{"formula": "MoClI3", "sg": "P63mc", "xc": "r²SCAN+D3(BJ)", "remark": "another spin order may be lower", "magnetic moment per formula unit [μB]": 2.0}
{"formula": "Hg-1212 (Hg-1212)", "xc": "r²SCAN", "magnetic moment per formula unit [μB]": 0.00}